Simulation summary

PBEsol gives Ta$_4$Ir [I4/m, #87] (remark: without LO-TO splitting) a top zone-centre optical mode of 201 cm-1.
r2SCAN predicts that B$_2$PSb [R3m, #160] (remark: without LO-TO splitting) has a top zone-centre optical mode of 782 cm-1.